{"formula": "Zn3MgSSe3", "sg": "Pm", "xc": "MACE-MPA-0 (machine-learned potential)", "volume of the conventional unit cell (16 atoms) [Å³]": 378.7}